First-principles data

## Fr2LiPuBr6 in Fm-3m
r2SCAN+U results
energy above the hull (EAH): 0.0 meV atom⁻¹
calculated density: 5.44 g/cc

## trigonal CdMn2Cl6 in P-31m
r2SCAN+U+rVV10 results
energy above the hull (EAH): 4 meV atom⁻¹
calculated density: 3.42 g/cc

## BaSb2Te4 in Cmcm
r2SCAN+rVV10 results
energy above the hull (EAH): 67 meV atom⁻¹
energy of cohesion: 3.18 eV per atom
calculated density: 5.99 g/cc
formation energy with SOC: -0.624 eV per atom

## monoclinic Rb2Pr2USe6 in C2/m
r2SCAN+rVV10 results
remark: 4f levels left out
energy above the hull (EAH): 23 meV atom⁻¹
calculated density: 5.05 g/cc
net magnetic moment excluding 4f moments: 0.00 μB per formula unit
formation energy with SOC: -1.856 eV per atom

## orthorhombic BaNiSc2S4 in Cmcm
DFT (r2SCAN) results
energy above the hull (EAH): 65 meV atom⁻¹
energy of cohesion: 5.28 eV per atom
calculated density: 4.28 g/cc

## triclinic K2Zn(NH2)4 in P-1
DFT (r2SCAN) results
energy above the hull (EAH): 0.0 meV atom⁻¹
energy of cohesion: 3.15 eV per atom
calculated density: 2.05 g/cc
experiment: density = 1.98 g/cm³ (single crystal, measured density)

## trigonal TlCaLaBr6 in P-31c
r2SCAN+rVV10 results
energy above the hull (EAH): 67 meV atom⁻¹
energy of cohesion: 3.91 eV per atom
calculated density: 4.27 g/cc
formation energy with SOC: -1.925 eV per atom

## BaAs2S4 in P1
r2SCAN+rVV10 results
energy above the hull (EAH): 67 meV atom⁻¹
energy of cohesion: 3.79 eV per atom
calculated density: 3.64 g/cc

## orthorhombic Tl5PSe4Cl2 in Amm2
r2SCAN+rVV10 results
energy above the hull (EAH): 44 meV atom⁻¹
energy of cohesion: 3.02 eV per atom
calculated density: 6.58 g/cc
formation energy with SOC: -0.567 eV per atom

## orthorhombic Ce3CmV4O16 in C222
r2SCAN+U results
energy above the hull (EAH): 1 meV atom⁻¹
calculated density: 5.31 g/cc
net magnetic moment: 10 μB per formula unit

## triclinic LiMnBr4 in P-1
r2SCAN+U+rVV10 results
energy above the hull (EAH): 38 meV atom⁻¹
calculated density: 4.15 g/cc

## monoclinic Na2USnTe4 in P2/m
r2SCAN+rVV10 results
energy above the hull (EAH): 12 meV atom⁻¹
energy of cohesion: 3.62 eV per atom
calculated density: 5.91 g/cc

## monoclinic Cs2K4Be2O5 in C2/m
DFT (r2SCAN) results
energy above the hull (EAH): 0.0 meV atom⁻¹
energy of cohesion: 3.86 eV per atom
calculated density: 3.62 g/cc

## monoclinic Al4SnSe7 in Pc
r2SCAN+rVV10 results
energy above the hull (EAH): 0.0 meV atom⁻¹
energy of cohesion: 4.03 eV per atom
calculated density: 4.08 g/cc
formation energy with SOC: -0.913 eV per atom

## C20H40N4P2 in P-1
r2SCAN+rVV10 results
energy above the hull (EAH): 126 meV atom⁻¹
energy of cohesion: 4.27 eV per atom
calculated density: 1.20 g/cc

## triclinic C9H13N5S2 in P-1
r2SCAN+rVV10 results
energy above the hull (EAH): 137 meV atom⁻¹
energy of cohesion: 4.58 eV per atom
calculated density: 1.55 g/cc